Computed values

Na2CaHgSb2 in Pmc21, 121Sb Mössbauer spectrum by r2SCAN+rVV10 => average Mössbauer isomer shift (IS) referenced to InSb 0.71 mm/s
LaCrFeP2 in I-4m2, No. 119, substitutional Co on the Fe site (Co_Fe), 1/5 substitution by r2SCAN (remark: doubtful) => density of states within about 0.4 eV of the Fermi energy 0.450 states/eV per atom, near-E_F spin polarization -5.82 %, M_tot per cell 17.22 μB, maximum spin magnetic moment on a single atom 2.116 μB
B2 YIn by r2SCAN => theoretical density 6.39 g/cm3, signed distance to the hull of all other phases (positive above) 18 meV per atom, atomization energy per atom 3.87 eV atom⁻¹, electronic density of states at the Fermi level N(E_F) 0.46 per eV per atom
LiMnTiF6 in P321, No. 150 by r2SCAN+U => absolute value of the nuclear quadrupole coupling constant of titanium 50.2 MHz, highest zero-field quadrupole resonance frequency of the Ti nuclei 10.7 MHz
BaSbBr in P21/m, No. 11 by r2SCAN+rVV10 => one-dimensional rms displacement of Ba atoms at 298 K 0.104 Å, one-dimensional rms displacement of Sb atoms at 298 K 0.105 Å, one-dimensional rms displacement of Br atoms at 298 K 0.120 Å
Na3Cu2IrO6 in C2/m by r2SCAN+U => highest spin moment in any atom-centred sphere 0.80 μB
In2ZrS3 in P21/m by r2SCAN+rVV10 => average phonon frequency of the In atoms 60 1/cm, average phonon frequency of the Zr atoms 152 1/cm, average phonon frequency of the S atoms 222 1/cm
Co6RhIr in P-6m2 by r2SCAN => n(Co 3d) per atom summed over filled states 7.7, Co 3d-band center vs. E_F (occupied states) -2.66 eV, n(Rh 4d) per atom summed over filled states 8.4, Rh 4d-band center vs. E_F (occupied states) -3.01 eV, n(Ir 5d) per atom summed over filled states 8.1, Ir 5d-band center vs. E_F (occupied states) -3.38 eV
LiNiPtO4 in Imma, No. 74 by HSE06 => calculated direct band gap 2.05 eV
UO3 in P212121 by r2SCAN => modulus of rigidity 49 GPa, Young's modulus E 125 GPa
CdHgS2 in P3m1, No. 156 by r2SCAN => calculated lowest direct band-gap energy E_dir 0.516 eV
Na5HfAs3 in P21/c, No. 14 by r2SCAN => convex hull distance ΔE_hull 0.0 meV per atom, atomization energy per atom 3.01 eV atom⁻¹, theoretical density 3.94 g/cm3, SOC-corrected formation energy -0.751 eV atom⁻¹
CaHf4O9 in I-4, No. 82 by r2SCAN => calculated energy gap 4.8 eV
LiPdH in P4/mmm, No. 123, (110) surface plane, thickness t = 15.6 Å by HSE06 => calculated energy gap 0.0 eV
SrAu2In in R-3m, No. 166 by r2SCAN => ħω_p 6.44 eV, root-mean-square Fermi velocity 9.77 ×10⁵ m/s, resistivity–mean free path product (ρλ) 12.1 ×10⁻¹⁶ Ω m², minimum plasma frequency 4.20 eV, maximum plasma energy ħω_p 7.31 eV, ρ × λ (best axis) 9.89 ×10⁻¹⁶ Ω m²
Ba3MnUS6 in R-3c, No. 167 by r2SCAN+rVV10 (remark: without LO-TO splitting) => highest-frequency Γ mode without LO–TO splitting 319 1/cm